Simulation summary

compound	space group	method	remark	magnetization M [μ_B/atom]
NiCu3Be4	Im-3m, No. 229	DFT (r2SCAN)	-	0.00
copper(II) sulphide	P-6m2, No. 187	r2SCAN+rVV10	-	0.00
TaSeCl3	Cmce	r2SCAN+rVV10	-	0.00
Rb2Li3GaO4	Ibam, No. 72	DFT (r2SCAN)	-	0.00
Sr3Rh4Sn4	I-43m	DFT (r2SCAN)	-	0.00
YZnSbTe	P3m1, No. 156	r2SCAN+rVV10	-	0.00
LiScSe2	R-3m, No. 166	DFT (r2SCAN)	-	0.00
Li3Ni2MnO6	C2/m, No. 12	DFT (r2SCAN)	-	0.00
ThRhGe	P-62m, No. 189	DFT (r2SCAN)	-	0.00
BeVN2	P6_3mc, No. 186	DFT (r2SCAN)	the magnetic order is undecided	0.23
PtZnGe	R-3m, No. 166	DFT (PBEsol)	-	0.00
TaNbS6	Pm, No. 6	DFT (r2SCAN)	-	0.00
SrAg2Sn2	I4/mmm, No. 139	DFT (r2SCAN)	-	0.00
Ba3Zn2AlSi3	P-62m	DFT (r2SCAN)	-	0.00
Li6BaNiO6	R-3m, No. 166	DFT (PBE)	-	0.00
K2PdP2	I4_1/amd, No. 141	r2SCAN+rVV10	-	0.00
LaBeAlSi2	P3m1	DFT (r2SCAN)	-	0.00
CsIClF	P4mm	DFT (r2SCAN)	-	0.00
NaSn	Cmcm	DFT (r2SCAN)	-	0.00
ScAlCO	R-3m, No. 166	r2SCAN+D4	-	0.00
LiMo2N3	P6_3/mmc, No. 194	DFT (r2SCAN)	-	0.00
mercury(II) metavanadate	C2/m, No. 12	r2SCAN+D4	-	0.00
ThRuAu	P4/nmm	DFT (PBE)	-	0.00
Rb4Na2(O2)3	Immm	DFT (r2SCAN)	-	0.00